Computed values

compound	symmetry	method	result
AuNi₂Sr₂	#71	DFT-r2SCAN	site moments (Ni) 0.06 μB
PuYCaO₆	#163	r²SCAN+U	site moments (Pu) 1.24 μB; site moments (O) -0.08 μB